[r2SCAN+rVV10] trigonal Lu1 Rb2 S4 Sc1 [#164]: electron DOS mass mde = 2.1 m0, NC (300 K) = 7.6e+19 cm^-3, splitting between the lowest and second-lowest conduction bands = 0.44 eV, hole effective mass = 0.91 m0, mdh* = 2.3 m0, NV (300 K) = 8.9e+19 cm^-3
[r2SCAN+rVV10] monoclinic Ce1 Cl8 Cs2 [#12]: electron DOS mass mde = 35 m0, NC (300 K) = 5.2e+21 cm^-3, splitting between the lowest and second-lowest conduction bands = 0.15 eV, hole effective mass = 8.0 m0, mdh* = 14 m0, NV (300 K) = 1.3e+21 cm^-3
[r2SCAN+U] Mg30MnSnO32 [P4/mmm]: electron DOS mass mde = 0.60 m0, NC (300 K) = 1.2e+19 cm^-3, gap to the next-higher conduction band in the same spin channel = 0.60 eV, hole effective mass = 2.2 m0, mdh* = 5.2 m0, NV (300 K) = 3e+20 cm^-3
[r2SCAN] orthorhombic Co1 Cr1 Ge1 [#62]: electron DOS mass mde = 7.2 m0, NC (300 K) = 4.9e+20 cm^-3, gap to the next-higher conduction band in the same spin channel = 0.00 eV, hole effective mass = 1.6 m0, mdh* = 1.9 m0, NV (300 K) = 6.5e+19 cm^-3
[r2SCAN] rhombohedral Eu1 O6 Sr2 Ta1 [#148]: electron DOS mass mde = 8.6 m0, NC (300 K) = 6.4e+20 cm^-3, gap to the next-higher conduction band in the same spin channel = 3.13 eV, E_CBM(opposite spin) − E_CBM = 2.99 eV, hole effective mass = 4.9 m0, mdh* = 7.1 m0
[r2SCAN] EuPdSbO6 [P-31c]: electron DOS mass mde = 14 m0, NC (300 K) = 1.3e+21 cm^-3, gap to the next-higher conduction band in the same spin channel = 0.00 eV, E_CBM(opposite spin) − E_CBM = 1.79 eV, hole effective mass = 5.3 m0, mdh* = 4.2 m0
[r2SCAN+U] triclinic Ni1 O3 Ti1 [#1]: electron DOS mass mde = 9.5 m0, NC (300 K) = 7.4e+20 cm^-3, gap to the next-higher conduction band in the same spin channel = 0.06 eV, E_CBM(opposite spin) − E_CBM = 0.03 eV, hole effective mass = 6.5 m0, mdh* = 6.1 m0
[r2SCAN+U] monoclinic F1 O1 V1 [#14]: electron DOS mass mde = 16 m0, NC (300 K) = 1.6e+21 cm^-3, gap to the next-higher conduction band in the same spin channel = 0.06 eV, hole effective mass = 13 m0, mdh* = 20 m0, NV (300 K) = 2.2e+21 cm^-3